Calculated properties

Calculations on PdNi [Pm3̄m, no. 221] with SevenNet-l3i5 (machine-learned potential) yield a unit-cell volume (2 atoms) of 26.88 Å³.